## Cs2CaHgF6 (space group #225)
a learned potential, quasi-harmonic to first order, on a structure that the potential relaxed and DFT didn't results
average linear thermal expansion coefficient at 300 K (machine-learning potential): 13.2 10⁻⁶/K
mean α_L (ML potential, 300–1000 K): 14.3 10⁻⁶/K
average Grüneisen parameter at 300 K from a machine-learning potential: 1.14
MLIP-predicted isochoric thermal pressure coefficient at 300 K: 2.36 MPa/K
a-axis CTE at 300 K (MLIP): 13.2 10⁻⁶/K
coefficient of thermal expansion in the b direction at 300 K calculated with a machine learning interatomic potential: 13.2 10⁻⁶/K